First-principles data

| Crystal | Symmetry | Functional | Result |
|---|---|---|---|
| As1 Au1 Mg2 | Fm-3m, No. 225 | MACE-MPA-0 (machine-learned potential) | volume of the unit cell (Z = 4) 304.2 Å³ |
| Cs2PO3F | Pnma | SevenNet-0 (machine-learned potential) | volume of the unit cell (Z = 4) 621.7 Å³ |
| Na2InBC2 | P-6m2 | PET-MAD-S 1.6 (machine-learned potential) | volume of the unit cell 88.06 Å³; number of formula units Z 1 |
| Ga1 In1 S1 Se1 | Pmn2₁, No. 31 | DFT-PBEsol | volume of the unit cell 180.5 Å³; number of formula units Z 2 |
| cesium hexafluorovanadate(V) | F-43m, No. 216 | DFT (LDA) | volume of the unit cell (32 atoms) 570.6 Å³; volume per atom 17.83 Å³ |
| Sc2 Sn3 | Fdd2, No. 43 | DFT-r2SCAN | volume of the unit cell 930.0 Å³; number of formula units Z 8 |
| B2 TiRu | Pm-3m, No. 221 | DFT-r2SCAN | volume of the unit cell 28.84 Å³; number of atoms in the cell 2 |
| Au2 Sc1 Ti1 | Pmma, No. 51 | SevenNet-l3i5 (machine-learned potential) | volume of the unit cell (Z = 2) 148.5 Å³ |